uranium nitride chloride (P4/nmm)
functional: PBEsol+SOC
remark: other calculations of this phase find no net moment
total magnetic moment per formula unit: 1.6 μB